Calculations on inverse perovskite Ba$_{3}$PbO (Pm$\bar{3}$m, No. 221) with PBEsol, fully quasi-harmonic yield a fully quasi-harmonic average linear thermal expansivity at 300 K using the PBEsol functional of 18.9 ppm/°C. With DD-RSH-CAM with spin-orbit coupling, we obtain for LiGaO2 (P41212) a calculated DD-RSH-CAM minimum direct gap minus fundamental gap of 0.00 eV. With PBEsol, we obtain for the (010) surface plane of HfZrO$_{4}$ (Pc, No. 7) (10.1 Å film) a mean distance to the closest neighbouring atom of 2.052 angstrom, a slab thickness d between the centres of the outermost atoms of 9.264 angstrom and a minimum interatomic distance of 1.948 angstrom. Calculations on WRu2Al (Fm-3m) with PBEsol yield a C44 of 127.7 GPa and a VRH Poisson's ratio of 0.404. Calculations on Zr$_{3}$Ti$_{2}$Si$_{3}$ (P6$_{3}$/mcm, No. 193) with r2SCAN yield a density ρ of 5.38 g/cm3, a cohesive energy (E$_{coh}$) of 5.95 eV/atom and a density of states at the Fermi level of 0.43 per eV per atom. Calculations on an isolated sheet of 4H-PbI$_{2}$ (1 layer) with r2SCAN+D3(BJ) yield a cleavage energy of 0.16 J m⁻². Calculations on AsPO$_{4}$ (Pnma, No. 62) with r2SCAN+rVV10 yield a density ρ of 3.80 g/cm3, an energy above the convex hull of competing phases of -88 meV atom⁻¹ and a cohesive energy (E$_{coh}$) of 4.92 eV/atom. Calculations on RhPdPt2 (P4/mmm) with PBE yield a density ρ of 16.45 g/cm3, an energy above the convex hull of competing phases of 30 meV atom⁻¹, a cohesive energy (E$_{coh}$) of 5.12 eV/atom and a density of states at the Fermi level of 1.99 per eV per atom. Calculations on Tl$_{2}$Cu$_{3}$O$_{2}$(SO$_{4}$)$_{2}$ (P$\bar{1}$, No. 2) with r2SCAN+rVV10 yield a density ρ of 5.26 g/cm3, an energy above the convex hull of competing phases of 73 meV atom⁻¹ and a cohesive energy (E$_{coh}$) of 4.18 eV/atom. Calculations on C (Fd-3m) (+1.6% biaxial strain in the (001) plane) with GLLB-SC yield a calculated E$_{g}$ (direct) of 6.424 eV. In the lab, unstrained C (diamond, Fd-3m) shows a smallest direct gap of 7.3 eV (Γ25'v to Γ15c). Calculations on Na4Co3O8 (P1) with r2SCAN yield an E$_{form}$ of -1.30 eV/atom. With r2SCAN, we obtain for face-centered tetragonal In (at 2 GPa) (remark: doubtful: it relaxed to a cell whose proportions differ from the given one's by over 8%) an in-plane ρλ product of 7.553 10⁻¹⁶ Ω m² and a ρ × λ parallel to the c axis of 6.438 10⁻¹⁶ Ω m². With optB86b-vdW, we obtain for K$_{3}$Sb (P6$_{3}$/mmc, No. 194) a density ρ of 2.38 g/cm3. Measurements on it find a density of 2.36 g/cm³ (hexagonal, Na3As type, X-ray density). With optB88-vdW, we obtain for CsSnP (P3m1, No. 156) a total magnetic moment per atom of 0.00 μB/atom. Calculations on NiPd$_{2}$Te$_{2}$ (Ibam, No. 72) with r2SCAN yield a lowest plasma energy E$_{p}$ over electric-field directions of 3.46 eV and a second-highest principal plasma energy divided by the highest of 0.88. Calculations on Zr$_{2}$TaC$_{2}$H$_{2}$ (R$\bar{3}$m, No. 166) with PBE yield a total magnetic moment per atom of 0.00 μB/atom. Calculations on CuTe$_{2}$Br (P2$_{1}$/c, No. 14) with r2SCAN+rVV10 yield a DOS effective mass of electrons m$_{de}$ of 0.78 mₑ, an electron effective mass in the lightest direction of 0.54 mₑ, a maximum directional electron effective mass of 1.87 mₑ, a CB to CB+1 separation ΔE at the CBM k-point of 0.63 eV, a hole DOS mass of 3.90 mₑ and a lowest hole effective mass in any crystal direction of 1.18 mₑ. With r2SCAN+D4, we obtain for Bi$_{2}$Ge$_{2}$Sb$_{2}$Se$_{3}$ (P$\bar{3}$m1, No. 164) a density ρ of 6.53 g/cm3 and a density of states at the Fermi level of 0.008 per eV per atom. With PET-MAD-S 1.6 (machine-learned potential), we obtain for In$_{2}$GaAs$_{3}$ (I$\bar{4}$m2, No. 119) an E$_{form}$ of -0.38 eV/atom. With r2SCAN, we obtain for RbTe (Pbam, No. 55) an E$_{form}$ of -1.02 eV/atom. Calculations on cubic BN with GW (G₀W₀@PBEsol) yield a calculated band-gap energy of 6.05 eV. In experiments on it, the band gap is 6.4 eV (zincblende, 300 K, indirect). With r2SCAN, we obtain for Mg$_{2}$WRe$_{2}$O$_{12}$ (Pbcn, No. 60) a density ρ of 4.56 g/cm3, an energy above the convex hull of competing phases of 29 meV atom⁻¹ and a cohesive energy (E$_{coh}$) of 5.80 eV/atom. With r2SCAN+rVV10, we obtain for PdRuF$_{7}$ (P2$_{1}$/m, No. 11) a density ρ of 4.39 g/cm3, an energy above the convex hull of competing phases of 48 meV atom⁻¹ and a cohesive energy (E$_{coh}$) of 3.65 eV/atom. With PBEsol, we obtain for BaAlGa (P$\bar{6}$m2, No. 187) a lowest q = 0 optical phonon frequency ν$_{opt}$ (minus sign if imaginary) of 85.51 cm⁻¹, a phonon contribution to the basal-plane electrical resistivity at 300 K of 91.21 micro-ohm cm, a phonon-limited resistivity along the c axis at 300 K of 236.3 micro-ohm cm, a λ$_{e}$-ph of 0.642 and an average distance an electron travels between collisions at 300 K of 3.031 nm. With r2SCAN+rVV10, averaged at 300 K, we obtain for BaIn$_{2}$Br$_{4}$ (Pmn2$_{1}$, No. 31) a ⟨m$_{h}$*⟩ of 0.86 mₑ. With r2SCAN+rVV10, we obtain for KNa$_{2}$Au$_{3}$Bi$_{2}$ (R$\bar{3}$m, No. 166) a density ρ of 8.54 g/cm3, an energy above the convex hull of competing phases of 3 meV atom⁻¹, a cohesive energy (E$_{coh}$) of 2.83 eV/atom and a density of states at the Fermi level of 0.01 per eV per atom. With PBE, we obtain for CeTc$_{4}$P$_{2}$ (Cmmm, No. 65) a calculated band-gap energy of 0.00 eV. With r2SCAN, we obtain for KBS$_{2}$O$_{8}$ (P4/ncc, No. 130) an optical dielectric constant of 2.37, a lowest optical phonon frequency of 56 cm⁻¹, a highest optical phonon frequency for q → 0 including the nonanalytic term of 1422 cm⁻¹ and a Reststrahlen band width (Re ε < 0) within 770–1250 cm⁻¹ of 37 cm⁻¹. Calculations on Ba$_{5}$Mn$_{2}$Sn$_{2}$Te$_{3}$ (I4/mmm, No. 139) with r2SCAN yield a largest local moment of 4.35 μB, a saturation magnetic polarisation J$_{s}$ of 0.00 T, an unsigned degree of spin polarisation at E$_{F}$ of 0.0 % and an energy by which FM order is favored over the best competing order of -121 meV per magnetic atom. With r2SCAN+D4, we obtain for IClO4 (C2/c) an E$_{form}$ of 0.13 eV/atom. Calculations on an isolated sheet of orthorhombic SnSe (Pnma, No. 62) (4 layers) with LDA (remark: doubtful) yield a cleavage energy of 0.41 J m⁻². Calculations on chalcopyrite CdGeP$_{2}$ (I$\bar{4}$2d, No. 122) with PBEsol yield a directionally averaged hole effective mass (harmonic mean) of 0.147 mₑ, a Hill-averaged shear modulus G$_{H}$ of 36.96 GPa, an E$_{VRH}$ of 94.95 GPa, a C11 of 109.4 GPa and a C12 of 55.64 GPa.